ScAg2In [Fm-3m] / DFT-PBEsol / cell volume V 297.8 Å³ / number of formula units Z 4
GaF3 [R-3c] / DFT-PBEsol / unit-cell volume (hexagonal axes, 24 atoms) 283.6 Å³
Pt₂Ge₃ [Pnma] / DFT-r2SCAN / unit-cell volume 352.4 Å³ / number of atoms in the cell 20 / volume per atom 17.62 Å³
strontium disulfide [I4/mmm] / PET-MAD-S 1.6 (machine-learned potential) / conventional cell volume (6 atoms) 156.0 Å³